First-principles data

r²SCAN run on Tm3Cu4Sn4 (C2/m) finished: imaginary part of the interband dielectric function at 3 eV = 18, imaginary part of the interband dielectric function at 5 eV = 8.3
r2SCAN+rVV10 run on Hf2Sb3Te (Cm) finished: imaginary part of the interband dielectric function at 3 eV = 17, imaginary part of the interband dielectric function at 5 eV = 13
r²SCAN run on Ti5Mn3 (P4/mmm) finished: imaginary part of the interband dielectric function at 0.5 eV = 36, imaginary part of the interband dielectric function at 0.75 eV = 31, imaginary part of the interband dielectric function at 1 eV = 30, imaginary part of the interband dielectric function at 1.25 eV = 27, imaginary part of the interband dielectric function at 1.5 eV = 28, imaginary part of the interband dielectric function at 2 eV = 25
r²SCAN run on PdPt2Au9 (P4/mmm) finished: imaginary part of the interband dielectric function at 3 eV = 12, imaginary part of the interband dielectric function at 5 eV = 5.2
r²SCAN run on TiAl (Pnma) finished: imaginary part of the interband dielectric function at 3 eV = 14, imaginary part of the interband dielectric function at 5 eV = 7.8
r²SCAN run on Sc4NiPd3 (P4/mmm) finished: imaginary part of the interband dielectric function at 3 eV = 6.3, imaginary part of the interband dielectric function at 5 eV = 14
r²SCAN run on Y3Ni2Pd (P4/mmm) finished: imaginary part of the interband dielectric function at 3 eV = 7.7, imaginary part of the interband dielectric function at 5 eV = 10
r2SCAN+rVV10 run on SiBiP (Pc) finished: imaginary part of the interband dielectric function at 3 eV = 14, imaginary part of the interband dielectric function at 5 eV = 15
r²SCAN run on LaNi2As2 (I4/mmm) finished: imaginary part of the interband dielectric function at 0.5 eV = 52, imaginary part of the interband dielectric function at 0.75 eV = 46, imaginary part of the interband dielectric function at 1 eV = 30, imaginary part of the interband dielectric function at 1.25 eV = 22, imaginary part of the interband dielectric function at 1.5 eV = 16, imaginary part of the interband dielectric function at 2 eV = 10
r²SCAN run on Mg6In5Ge (P2/m) finished: imaginary part of the interband dielectric function at 0.5 eV = 105, imaginary part of the interband dielectric function at 0.75 eV = 39, imaginary part of the interband dielectric function at 1 eV = 33, imaginary part of the interband dielectric function at 1.25 eV = 25, imaginary part of the interband dielectric function at 1.5 eV = 15, imaginary part of the interband dielectric function at 2 eV = 22
r2SCAN+rVV10 run on La6P3OS2 (C2/m) finished: imaginary part of the interband dielectric function at 3 eV = 5.7, imaginary part of the interband dielectric function at 5 eV = 7.1
r²SCAN run on ScAgIn (P-62m) finished: imaginary part of the interband dielectric function at 3 eV = 18, imaginary part of the interband dielectric function at 5 eV = 6.6
r²SCAN run on YbPdSb (F-43m) finished: imaginary part of the interband dielectric function at 0.5 eV = 20, imaginary part of the interband dielectric function at 0.75 eV = 7.8, imaginary part of the interband dielectric function at 1 eV = 5.3, imaginary part of the interband dielectric function at 1.25 eV = 3.1, imaginary part of the interband dielectric function at 1.5 eV = 1.4, imaginary part of the interband dielectric function at 2 eV = 4.2
r2SCAN+rVV10 run on Ba2In2Bi2As (C2/m) finished: imaginary part of the interband dielectric function at 0.5 eV = 36, imaginary part of the interband dielectric function at 0.75 eV = 18, imaginary part of the interband dielectric function at 1 eV = 12, imaginary part of the interband dielectric function at 1.25 eV = 11, imaginary part of the interband dielectric function at 1.5 eV = 12, imaginary part of the interband dielectric function at 2 eV = 9.8
r²SCAN run on Sr2AuSn3 (Cm) finished: imaginary part of the interband dielectric function at 3 eV = 15, imaginary part of the interband dielectric function at 5 eV = 5.0
r²SCAN run on Ca6Ag2Al (Fmmm) finished: imaginary part of the interband dielectric function at 0.5 eV = 126, imaginary part of the interband dielectric function at 0.75 eV = 39, imaginary part of the interband dielectric function at 1 eV = 19, imaginary part of the interband dielectric function at 1.25 eV = 16, imaginary part of the interband dielectric function at 1.5 eV = 17, imaginary part of the interband dielectric function at 2 eV = 5.3
r2SCAN+rVV10 run on La8Sn3Te4S (R-3m) finished: imaginary part of the interband dielectric function at 3 eV = 7.6, imaginary part of the interband dielectric function at 5 eV = 8.1
r²SCAN run on Ca2Pt4Zn3Al (P-4m2) finished: imaginary part of the interband dielectric function at 0.5 eV = 58, imaginary part of the interband dielectric function at 0.75 eV = 48, imaginary part of the interband dielectric function at 1 eV = 43, imaginary part of the interband dielectric function at 1.25 eV = 32, imaginary part of the interband dielectric function at 1.5 eV = 29, imaginary part of the interband dielectric function at 2 eV = 18
r²SCAN run on Au5Sn (P-1) finished: imaginary part of the interband dielectric function at 3 eV = 7.8, imaginary part of the interband dielectric function at 5 eV = 5.6
r²SCAN run on Ca5In2Ga2 (Cmce) finished: imaginary part of the interband dielectric function at 0.5 eV = 70, imaginary part of the interband dielectric function at 0.75 eV = 40, imaginary part of the interband dielectric function at 1 eV = 26, imaginary part of the interband dielectric function at 1.25 eV = 21, imaginary part of the interband dielectric function at 1.5 eV = 15, imaginary part of the interband dielectric function at 2 eV = 15
r²SCAN run on Zr5Ge2As (I4/mcm) finished: imaginary part of the interband dielectric function at 3 eV = 13, imaginary part of the interband dielectric function at 5 eV = 13
r²SCAN run on CaIrGa5 (P4/mmm) finished: imaginary part of the interband dielectric function at 3 eV = 16, imaginary part of the interband dielectric function at 5 eV = 7.7
r²SCAN run on SrAgZn3 (Cmcm) finished: imaginary part of the interband dielectric function at 3 eV = 4.4, imaginary part of the interband dielectric function at 5 eV = 3.9
r²SCAN run on ordered BaPd2Sb0.5As1.5 (P-4m2) finished: imaginary part of the interband dielectric function at 3 eV = 6.7, imaginary part of the interband dielectric function at 5 eV = 7.6
r²SCAN run on Au8In2Al (Immm) finished: imaginary part of the interband dielectric function at 3 eV = 8.2, imaginary part of the interband dielectric function at 5 eV = 4.0
r²SCAN run on La3Ag2Zn (P4/mmm) finished: imaginary part of the interband dielectric function at 0.5 eV = 79, imaginary part of the interband dielectric function at 0.75 eV = 41, imaginary part of the interband dielectric function at 1 eV = 28, imaginary part of the interband dielectric function at 1.25 eV = 26, imaginary part of the interband dielectric function at 1.5 eV = 21, imaginary part of the interband dielectric function at 2 eV = 14
r²SCAN run on Sc4RhGa3 (P4/mmm) finished: imaginary part of the interband dielectric function at 0.5 eV = 18, imaginary part of the interband dielectric function at 0.75 eV = 21, imaginary part of the interband dielectric function at 1 eV = 31, imaginary part of the interband dielectric function at 1.25 eV = 41, imaginary part of the interband dielectric function at 1.5 eV = 35, imaginary part of the interband dielectric function at 2 eV = 22
r²SCAN run on Ca2Mg3Au2 (C2/m) finished: imaginary part of the interband dielectric function at 3 eV = 4.1, imaginary part of the interband dielectric function at 5 eV = 3.9
r²SCAN run on TiCu2P2 (P-3m1) finished: imaginary part of the interband dielectric function at 3 eV = 16, imaginary part of the interband dielectric function at 5 eV = 7.4
r²SCAN run on Ca2PdPt (Fm-3m) finished: imaginary part of the interband dielectric function at 0.5 eV = 33, imaginary part of the interband dielectric function at 0.75 eV = 48, imaginary part of the interband dielectric function at 1 eV = 74, imaginary part of the interband dielectric function at 1.25 eV = 52, imaginary part of the interband dielectric function at 1.5 eV = 27, imaginary part of the interband dielectric function at 2 eV = 11
r²SCAN run on Ag2AuZn4 (Cmmm) finished: imaginary part of the interband dielectric function at 3 eV = 8.0, imaginary part of the interband dielectric function at 5 eV = 4.0
r²SCAN run on Sc5HfCu6 (Cmmm) finished: imaginary part of the interband dielectric function at 0.5 eV = 86, imaginary part of the interband dielectric function at 0.75 eV = 45, imaginary part of the interband dielectric function at 1 eV = 17, imaginary part of the interband dielectric function at 1.25 eV = 10, imaginary part of the interband dielectric function at 1.5 eV = 8.5, imaginary part of the interband dielectric function at 2 eV = 7.8